DFT results

1. AgAlMo2O8 (C2/c): DFT-r2SCAN field gradient Vzz (Mo) 4.26 ×10²¹ V/m², field gradient's asymmetry (Mo) 0.40, quadrupole coupling size (Mo) 2.26 MHz, highest NQR line (Mo) 0.660 MHz
2. Bi2WO4(TeO3)2 (C2/c): r2SCAN+rVV10 nearest neighbours (W–O) 1.77 Å, nearest neighbours (Te–O) 1.89 Å, nearest neighbours (Bi–O) 2.25 Å
3. Na2Cr2NpS6 (sodium chromium neptunium sulfide) (C2/m, No. 12): DFT-r2SCAN quadrupole coupling size (Cr) 2.78 MHz, highest NQR line (Cr) 1.43 MHz
4. intermetallic Th6RuSn2 (P-62m, No. 189): DFT-r2SCAN states at the Fermi level per eV per atom of its element (Th 6d) 0.77, states at the Fermi level per eV per atom of its element (Th 5f) 0.25, states at the Fermi level per eV per atom of its element (Ru 4d) 0.33, states at the Fermi level per eV per atom of its element (Sn 5s) 0.023, states at the Fermi level per eV per atom of its element (Sn 5p) 0.33
5. Ba4Sr2ZrO8 (barium strontium zirconium oxide) (I4/mmm, No. 139): DFT-r2SCAN mean electron mass 0.62 m_e
6. intermetallic MgHfNiCu (F-43m, No. 216): DFT-r2SCAN interband ε2 (3 eV) 14, interband ε2 (5 eV) 8.5
7. Sc3In3ZrSe8 (scandium indium zirconium selenide) (R-3m, No. 166), Mg_Sc defect, in the growth limit that most favours this defect: r2SCAN+rVV10 with HSE06 band edges formation energy with Fermi level in mid gap 0.08 eV
8. C9H14O6 (P21, No. 4): r2SCAN+rVV10 electron mass (along b) 11 m_e
9. Ga2GeSe (I-42d, No. 122), Pr_Ga defect: r2SCAN with HSE06 band edges unpaired electrons outside 4f shells (charge +2) 0.00, unpaired electrons outside 4f shells (charge +1) 1, unpaired electrons outside 4f shells (charge 0) 0.00
10. C6H18N2O6S2Zn (C2/c): r2SCAN+rVV10 electron mass (at 2° from a) 2.0 m_e, electron mass (along b) 8.3 m_e, electron mass (at 2° from the normal to the ab plane) 12 m_e
11. BaSr11Al4O16F4 (P422, No. 89): DFT-r2SCAN (remark: signs depend on the cell's orientation) Pockels coefficient (r41) 0.19 pm/V
12. CuGaSnSe4 (I-4): LAK calculated smallest direct gap 1.179 eV